Computed values

compound & space group & method & result \\
\hline
C₁₇H₉Cl₂NO₃Zn & P-1 & r2SCAN+rVV10 shifted to the HSE06 gap & long-wavelength refractive index 2.04; high-frequency relative permittivity 4.15; refractive index at 589 nm 2.39; optical anisotropy Δn in the long-wavelength limit 0.692; birefringence Δn at 589 nm 1.251; direct absorption edge (α = 1 μm⁻¹) 2.39 eV \\
TlCuF₅ & C2/c & r2SCAN shifted to the HSE06 gap & long-wavelength refractive index 1.70; high-frequency relative permittivity 2.91; refractive index at 589 nm 1.77; optical anisotropy Δn in the long-wavelength limit 0.273; birefringence Δn at 589 nm 0.346; reciprocal dispersive power 13 \\
strontium aluminum fluoride (SrAlF₅) & P2₁2₁2₁ & r2SCAN shifted to the HSE06 gap & long-wavelength refractive index 1.44; high-frequency relative permittivity 2.07; refractive index at 589 nm 1.44; optical anisotropy Δn in the long-wavelength limit 0.005; birefringence Δn at 589 nm 0.005; reciprocal dispersive power 130 \\
Na₂SrIrO₄ & I-4m2 & r2SCAN shifted to the HSE06 gap & long-wavelength refractive index 2.06; high-frequency relative permittivity 4.23; refractive index at 589 nm 2.20; optical anisotropy Δn in the long-wavelength limit 0.403; birefringence Δn at 589 nm 0.534; direct absorption edge (α = 1 μm⁻¹) 2.50 eV \\